First-principles data

When BaBeS₂ (I4̄2d) is calculated with DFT (r2SCAN), the unit cell volume is 352.5 Å³ and the number of atoms in the cell is 16.
We ran r2SCAN+rVV10 on CaLa₂Te₃ (P3̄m1) and found that its conventional cell volume is 199.0 Å³ and its number of formula units Z is 1.
When Sn₄Si₃GeO₁₆ (Imm2) is calculated with r2SCAN+rVV10, the cell volume (48 atoms) is 481.6 Å³ and the volume per atom is 10.03 Å³.
We ran PET-MAD-S 1.6+D3(BJ) (machine-learned potential) on CsK₂I₃ (P3̄m1) and found that its cell volume V (Z = 1) is 281.7 Å³.
We ran DFT (r2SCAN) on MoBe₃ (Pm3̄m) and found that its unit cell volume is 40.12 Å³ and its number of formula units Z is 1.
When Ti₁₅In₆Bi₂As (Fmmm) is calculated with DFT (r2SCAN), the unit cell volume (96 atoms) is 1756 Å³.
We ran DFT (r2SCAN) on AgZrVO₅ (C2/c) and found that its unit cell volume (32 atoms) is 461.8 Å³ and its volume per atom is 14.43 Å³.
We ran PBE+D3 on Al2GaAs3 (I-4m2) and found that its cell volume is 279.4 Å³ and its number of formula units Z is 2.
When Cd₄Pd₃AuPb₄ (C222) is calculated with SevenNet-0 (machine-learned potential), the volume of the conventional unit cell (Z = 2) is 551.2 Å³.
We ran r2SCAN+rVV10 on BaPb₃I₈ (R3̄m) and found that its unit cell volume (hexagonal axes, 36 atoms) is 1600 Å³ and its volume per atom is 44.44 Å³.
When Hf₂ZrCN₂ (I4/mmm) is calculated with DFT (PBEsol), the conventional cell volume is 141.6 Å³ and the number of formula units Z is 2.
We ran DFT (PBE) on Ta2WCN2 (Pm) and found that its conventional cell volume (Z = 1) is 64.30 Å³.
When CsSr2BiO5 (Immm) is calculated with MACE-MPA-0 (machine-learned potential), the conventional cell volume is 329.9 Å³, the number of atoms in the cell is 18 and the volume per atom is 18.33 Å³.
We ran PET-OMat-S (machine-learned potential) on chromium tetraboride (Immm) and found that its unit cell volume is 74.21 Å³ and its number of atoms in the cell is 10.
We ran PET-OMAD-S (machine-learned potential) on InGaPAs (Pmm2) and found that its volume of the unit cell is 191.8 Å³, its number of formula units Z is 2 and its volume per atom is 23.97 Å³.
When TlSnTeCl (R3m) is calculated with DFT (r2SCAN), the conventional cell volume (hexagonal axes, 12 atoms) is 405.4 Å³ and the volume per atom is 33.78 Å³.